Simulation summary

| Crystal | Space group | Theory | Result |
|---|---|---|---|
| Fe1 Mn2 Ni1 | Pmm2 | DFT (PBEsol) | minimum optical phonon frequency ω_min at the Γ point (imaginary modes negative) 148.3 cm-1 |
| Au4 In1 Pd1 | C2/m | r2SCAN meta-GGA | 400–700 nm absorption cross section per volume of a sphere in water in the small-particle limit 22 μm²/μm³; 700–1350 nm absorption cross section per volume of a sphere in water in the small-particle limit 3.8 μm²/μm³ |